Q: What does r2SCAN give for Ta14WIr in Cmmm?
A: The states at the Fermi level per eV per atom of its element (Ta 5d) is 0.79, the states at the Fermi level per eV per atom of its element (W 5d) is 0.50 and the states at the Fermi level per eV per atom of its element (Ir 5d) is 0.28.